GW (G0W0 from HSE06) predicts that CO2 (Pa-3, no. 205) has a theoretical bandgap energy of 11.24 eV.